- GeSnS2Se2 in Pm, on the lattice of HfSnS2Se2: r²SCAN+rVV10 lowest optical phonon at the zone centre (negative if imaginary) 76.43 cm⁻¹
- Fe2As2O7 in C2/m: PET-OMat-S (machine-learned potential) (remark: doubtful: it relaxed to a cell whose proportions differ from the given one's by over 8%) lowest optical phonon at the zone centre (negative if imaginary) -98.41 cm⁻¹
- silver indium gallium oxide Ag2InGaO4 in P-6m2: DFT-r2SCAN lowest optical phonon at the zone centre (negative if imaginary) 15.94 cm⁻¹, mean lattice thermal conductivity at 300 K 11.56 W/(m K), lattice thermal conductivity across the c axis at 300 K 10.67 W/(m K), mean lattice thermal conductivity at 300 K with a single isotope of each element 11.63 W/(m K)
- AlB2-type MgB2 in P6/mmm, shear strain of +4.5% between the [1-100] and [11-20] directions: DFT (LDA) lowest optical phonon at the zone centre (negative if imaginary) 330.1 cm⁻¹
- yttrium palladium rhodium germanide YPdRhGe2 in I-4m2: DFT-PBEsol lowest optical phonon at the zone centre (negative if imaginary) 116.7 cm⁻¹, resistivity from phonons at 300 K (in the basal plane) 60.36 μΩ cm, resistivity from phonons at 300 K (along c) 24.26 μΩ cm, electron-phonon coupling constant λ 0.485, electrons' mean free path at 300 K 5.607 nm
- Na2LiGaI4 in I4/mmm: DFT-HSE06 lowest optical phonon at the zone centre (negative if imaginary) -98.84 cm⁻¹
- intermetallic Ba2Mg3Zn in R-3m: HSEsol lowest optical phonon at the zone centre (negative if imaginary) 64.94 cm⁻¹
- intermetallic NbIrCo2 in P4/mmm, -1.6% (110) biaxial strain: DFT-r2SCAN lowest optical phonon at the zone centre (negative if imaginary) 160.1 cm⁻¹, electron-phonon coupling constant λ 0.221, electrons' mean free path at 300 K 12.86 nm
- BaFeSO6 in P312: SevenNet-l3i5 (machine-learned potential) lowest optical phonon at the zone centre (negative if imaginary) 92.96 cm⁻¹
- ScBiSb2Se2Te4 in Pm, biaxially strained by +1.5% in the (010) plane, cell otherwise fixed: rVV10 lowest optical phonon at the zone centre (negative if imaginary) 36.03 cm⁻¹
- Li3F2Cl in P-3m1: DFT-PBEsol lowest optical phonon at the zone centre (negative if imaginary) 109.1 cm⁻¹, mean electronic relative permittivity 2.550, long-wavelength refractive index (mean over directions) 1.597, birefringence (extraordinary less ordinary index) -0.056
- copper silver chloride Cu3AgCl4 in I-42m, biaxially strained by +1.6% in the (001) plane, cell otherwise fixed: HSEsol lowest optical phonon at the zone centre (negative if imaginary) 38.13 cm⁻¹
- radium barium oxide Ra3BaO4 in Cmmm, cell parameters taken from Ra3SrO4: DFT-PBEsol lowest optical phonon at the zone centre (negative if imaginary) -43.31 cm⁻¹, mean electronic relative permittivity 4.383, long-wavelength refractive index (mean over directions) 2.094
- AlBN2 in P-4m2: DFT-PBEsol lowest optical phonon at the zone centre (negative if imaginary) 230.7 cm⁻¹, mean lattice thermal conductivity at 300 K 131.7 W/(m K), lattice thermal conductivity across the c axis at 300 K 152.0 W/(m K), lattice thermal conductivity along the c axis at 300 K 91.13 W/(m K), mean lattice thermal conductivity at 300 K with a single isotope of each element 135.2 W/(m K)
- intermetallic ScMn2Ga4 in I4/mmm: MACE-MPA-0 (machine-learned potential) lowest optical phonon at the zone centre (negative if imaginary) 88.04 cm⁻¹
- Rh3AsP in I212121, +1.6% (100) biaxial strain: DFT-PBEsol lowest optical phonon at the zone centre (negative if imaginary) -76.33 cm⁻¹
- vanadium copper sulfide V2CuS4 in Imm2, at 20 GPa: DFT-PBEsol lowest optical phonon at the zone centre (negative if imaginary) 67.71 cm⁻¹
- GaAl4N5 in Immm: PET-OMat-S (machine-learned potential) lowest optical phonon at the zone centre (negative if imaginary) 150.2 cm⁻¹, mean lattice thermal conductivity at 300 K 20.86 W/(m K), mean lattice thermal conductivity at 300 K with a single isotope of each element 20.96 W/(m K)
- In4GaAs5 in Imm2: DFT-r2SCAN lowest optical phonon at the zone centre (negative if imaginary) 47.63 cm⁻¹, mean lattice thermal conductivity at 300 K 15.31 W/(m K), mean lattice thermal conductivity at 300 K with a single isotope of each element 15.34 W/(m K)
- BaAu2P4 in Fddd, -1% biaxial strain in the (010) plane: PET-MAD-S 1.6 (machine-learned potential) lowest optical phonon at the zone centre (negative if imaginary) 18.39 cm⁻¹
- intermetallic Zr3CoNi2Al3 in P-62m: PET-OMat-S (machine-learned potential) lowest optical phonon at the zone centre (negative if imaginary) 126.7 cm⁻¹
- intermetallic Mg3Rh2Ir in Cmmm: DFT-PBEsol lowest optical phonon at the zone centre (negative if imaginary) 44.74 cm⁻¹, electron-phonon coupling constant λ 0.412, electrons' mean free path at 300 K 8.669 nm
- LaAlSn in P-6m2: HISS lowest optical phonon at the zone centre (negative if imaginary) -65.94 cm⁻¹
- cadmium tin sulfide CdSnS2 in P4/mmm: DFT-r2SCAN lowest optical phonon at the zone centre (negative if imaginary) 37.64 cm⁻¹